Simulation summary

* tetragonal BaMn2OS2 (P4/mmm, No. 123): r²SCAN+rVV10 magnetic moment 0.00 μB/formula unit
* rhombohedral Pb2Sb4Te2Se3 (R-3m, No. 166): PBE total magnetic moment 0.00 μB per formula unit
* orthorhombic PbBrCl (Pnma, No. 62): optB86b-vdW total spin moment 0.00 μB/formula unit
* MoMn3B4 (Pm): r2SCAN magnetic moment 7.43 μB per formula unit
* orthorhombic AgZnAl (Amm2, No. 38): r2SCAN magnetic moment 0.00 μB per formula unit
* K2NiF4-type La2NiO4: HSE06 net magnetic moment 0.00 μB/formula unit
* Cu3Ta4O12 (Im-3): r²SCAN+U (remark: the magnetic order is undecided) total magnetic moment 1.00 μB per formula unit
* Na3Sn2NbN4 (P63/mmc): r2SCAN total magnetic moment 0.00 μB per formula unit